Computed values

Crystal & Space group & Method & Volume of the unit cell [Å³] & Number of atoms in the cell \\
\hline
IrAl3 & P63/mmc & PET-MAD-S 1.6 (machine-learned potential) & 122.4 & 8 \\